Simulation summary

Crystal & Space group & Case & Functional & Result \\
\hline
Ni7 Zn3 & C2/m, No. 12 & Al on the Ni site (site 2 of 4), x_Al = 14.3% & BEEF-vdW & N(E) within ~0.4 eV of E$_{F}$ 0.837 states/eV per atom; total magnetic moment per cell 0.000 Bohr magnetons; highest spin moment of any atom 0.000 Bohr magnetons \\
Zr5Ru6Al & C2/m & Ta substituting for Zr (site 3 of 3), 1 in 10 & HISS & N(E) within ~0.4 eV of E$_{F}$ 0.132 states/eV per atom \\
Nb5 Ru2 Ta5 & P2/c, No. 13 & superlattice period 2 + 2 & DFT-r2SCAN & N(E) within ~0.4 eV of E$_{F}$ 0.710 states/eV per atom \\
Al1 Mo10 Sn1 & C2/m, No. 12 & - & DFT-r2SCAN & N(E) within ~0.4 eV of E$_{F}$ 0.809 states/eV per atom; maximum phonon frequency at Γ (simulation cell) 329.4 cm⁻¹; ΔH$_{mix}$ relative to Mo$_{5}$Al (Cmmm) and Mo$_{5}$Sn (Cmmm) 3.548 meV/atom \\
Mo1 Se8 V2 W1 & Cm, No. 8 & - & DFT-r2SCAN & N(E) within ~0.4 eV of E$_{F}$ 0.372 states/eV per atom \\
Cu4 Hf2 Si4 Ti1 & C2/m, No. 12 & - & DFT-PBEsol & N(E) within ~0.4 eV of E$_{F}$ 0.436 states/eV per atom \\
MgFePd6 & Fmm2 & - & DFT-r2SCAN & N(E) within ~0.4 eV of E$_{F}$ 0.733 states/eV per atom; spin polarisation near the Fermi level -33.55 %; highest spin moment of any atom 3.531 Bohr magnetons \\
1T-TaS2 & P-3m1 & Pb substituting for Ta, 25% Pb & HSE06+D3(BJ) & N(E) within ~0.4 eV of E$_{F}$ 0.245 states/eV per atom \\
Au1 Sr2 Zn3 & Fmmm, No. 69 & neutral Sr vacancy defect (next to 4 Au and 8 Zn), 36-atom supercell & HISS & N(E) within ~0.4 eV of E$_{F}$ 0.519 states/eV per atom \\
Ge3 Ti5 & Fmmm, No. 69 & - & r2SCAN+D3(BJ)-ATM & N(E) within ~0.4 eV of E$_{F}$ 0.970 states/eV per atom \\
Mo2 Se8 Ti1 W1 & Cm, No. 8 & - & HSE06+D3(BJ) & N(E) within ~0.4 eV of E$_{F}$ 0.197 states/eV per atom \\
Ga1 La3 O1 & Pm$\bar{3}$m, No. 221 & - & DFT-r2SCAN & N(E) within ~0.4 eV of E$_{F}$ 0.650 states/eV per atom \\